Computed values

GGA-PBEsol predicts that BaAg2Ge2 in #69 has a cell volume V of 442.3 Å³ and a number of atoms in the cell of 20.
SevenNet-l3i5 (machine-learned potential) predicts that Zr5Fe in #12 has a cell volume V (Z = 2) of 254.0 Å³ and a volume per atom of 21.16 Å³.
r2SCAN+U predicts that CoCrVO7 in #1 has a cell volume V of 132.3 Å³, a number of atoms in the cell of 10 and a volume per atom of 13.23 Å³.
r²SCAN gives CuAu-type InMg a cell volume V (2 atoms) of 45.45 Å³ and a volume per atom of 22.72 Å³.
GGA-PBE gives CrVIrC2 in #58 a cell volume V (Z = 4) of 201.4 Å³.
LDA predicts that KNCO in #160 has a cell volume V (hexagonal axes, Z = 3) of 213.8 Å³.
r²SCAN gives NaSc2BF2 in #164 a cell volume V (Z = 1) of 83.52 Å³.
r²SCAN predicts that Sr2Hg in Pnma has a cell volume V (12 atoms) of 460.1 Å³.